Computed values

DFT-HSE06 gives Cl on O's site in Y3CuO6 in P-1 (site 2i at 0.15 0.29 0.39) a transition level above valence band (+1/0) of 0.90 eV and a transition level below conduction band (+1/0) of 1.36 eV. dielectric-dependent PBE0 gives the gallium nitride/amorphous In0.8Hf0.2O1.6 interface (remark: a learned potential made the glass) a computed insulator gap of 3.188 eV. DFT-r2SCAN predicts that ScHfZrIn in P4/nmm has an electrons per atom (filled shells, In 5s) of 1.1, a band centre from the Fermi level (filled shells, In 5s) of -6.16 eV, an electrons per atom (filled shells, In 5p) of 2.6 and a band centre from the Fermi level (filled shells, In 5p) of -2.32 eV. DFT-r2SCAN gives In4Sn3O12 in P1 a mean Bader charge (In) of 2.00 e, a mean Bader charge (Sn) of 2.56 e and a mean Bader charge (O) of -1.31 e. DFT-HSE06 gives SrPtO2 in Pmmm a computed least direct gap of 3.12 eV. r2SCAN with HSE06 band edges gives a S_N center in Ba2Si5N8 in Pmn2_1 (crystallographic site 2a located at 0, 0.8, 0.84) (remark: further charges may be stable) a unpaired electrons (charge +1) of 0.00 and a unpaired electrons (charge 0) of 1. DFT-r2SCAN gives BaSr4Al9 in R-3m (remark: metallic, and in good metals electrons carry most of the heat) a bulk over shear modulus of 1.29, a longitudinal sound speed of 5.19 km/s, a transverse sound speed of 3.21 km/s, a mean sound speed of 3.54 km/s, a Debye temperature of 357 K and a minimum lattice thermal conductivity of 0.74 W/(m K). DFT-r2SCAN gives Na2PbO2 in Pbcn a computed least direct gap slope with log volume of -0.06 eV and a hydrostatic bulk modulus of 31.2 GPa. DFT-r2SCAN gives Ba4ZnSi3 in Pmm2 a sunlight absorbed by an opaque piece of 58 %, a daylight through a 10 nm film of 37 %, a width of hyperbolic range of 0.00 eV and a mean interband ε2 from 800 to 2500 nm of 17. DFT-HSE06 predicts that Ba4As2HBr in R-3m (-1.5% biaxial strain in the (0001) plane) has a lowest optical phonon at the zone centre (negative if imaginary) of 27.43 cm⁻¹. DFT-r2SCAN gives V2Au in C2/m a formation energy of -0.06 eV per atom. DFT-r2SCAN predicts that Pb3Zn3WO6(PO4)2 in P321 has a mean on site force constant (Pb) of 95 N/m, a mean on site force constant (Zn) of 179 N/m, a mean on site force constant (W) of 573 N/m, a mean on site force constant (P) of 957 N/m and a mean on site force constant (O) of 272 N/m. DFT-r2SCAN predicts that HfRh2Al5 in I4/mmm has a permittivity at 633 nm (ε1) of 4.8 and a permittivity at 633 nm (ε2) of 22. r2SCAN+D3(BJ) predicts that C46H44N6Se2 in P-1 has a lowest optical phonon at the zone centre (negative if imaginary) of 32.54 cm⁻¹. DFT-HSE06 predicts that K2SrPuO4 in P2/m has a computed band gap of 3.36 eV. DFT-HSE06 predicts that K2Ti2O5 in C2/m has a computed least direct gap of 5.19 eV, a density of 2.99 g/cm³ and an energy above competing phases of -15 meV/atom. DFT-HSE06 predicts that HfO2 in P4_2/nmc has a computed smallest direct gap of 6.412 eV. In experiments on HfO2 (phase not stated), the smallest direct gap is 5.9 eV. r2SCAN+rVV10 predicts that P63/mmc InGaO3(11-20) on I-42m Cu2CdGeSe4(001) has a work of separation of 0.724 J/m², a shortest distance across of 1.98 Å and an interface dipole of -0.0671 eV. DFT-r2SCAN gives Cu2FeSnS4 in P-42m a mean Bader charge (Cu) of 0.55 e, a mean Bader charge (Fe) of 1.05 e, a mean Bader charge (Sn) of 1.48 e and a mean Bader charge (S) of -0.91 e. DFT-HSE06 gives the (100) Sr3AlO4F surface in I4/mcm (Sr-terminated, with 2 O beneath, from the bulk band edges) (remark: The ionisation energy lies outside the usual range, so it may be wrong; The electron affinity lies outside the usual range, so it may be wrong) a surface electron affinity of -3.96 eV. DFT-HSE06 gives InSnSb in P3m1 an elastic Debye temperature of 199.2 K. vdW-DF3-opt2 predicts that AuAg2InSn in Fmm2 (remark: doubtful: it includes the strain energy of another functional's geometry) has an energy of mixing from AuAg2In2 and AuAg2Sn2 in the I4mm structure of 13.48 meV/atom. DFT-r2SCAN predicts that a Cu_W center in cubic WO3 (1 in every 8 substituted) has a substitution energy of 12.41 eV. r2SCAN+SOC gives AcLaTl2Se2S2 in P2/m (shear strain of +0.75% between the [010] and [100] directions) an energy relative to the unstrained cell of 0.136 meV/atom and a shear stress of 0.182 GPa. DFT-r2SCAN gives Sr3Mg2Al4 in C2/m a mean Bader charge (Sr) of 1.31 e, a mean Bader charge (Mg) of 1.16 e and a mean Bader charge (Al) of -1.56 e. PET-OMat-S (machine-learned potential) predicts that PdCuO2 in R-3m has a bulk modulus of 152 GPa. DFT-r2SCAN predicts that GdPdPtIn in P63mc has a formation energy of -0.95 eV per atom. DFT (LDA) predicts that ScAlN2 in P-4m2 (under an applied pressure of 1.5 GPa) has a volume of 11.9 Å³ per atom. r2SCAN+U predicts that CoCrTeO6 in P-31c (remark: has imaginary modes; without LO-TO splitting) has a highest zone-center phonon of 676 cm⁻¹. r2SCAN+rVV10 gives AcSbOSe2 in P4/nmm a field gradient Vzz (O) of 1.07 ×10²¹ V/m², a field gradient's asymmetry (O) of 0.00, a quadrupole coupling size (O) of 0.665 MHz and a highest NQR line (O) of 0.199 MHz. DFT-r2SCAN predicts that Zr2CoAs4 in P-4m2 (remark: without LO-TO splitting) has a highest zone-center phonon of 341 cm⁻¹. DFT-r2SCAN predicts that MnPtNi4 in P2/m has a magnetic moment of 1.17 μB per atom.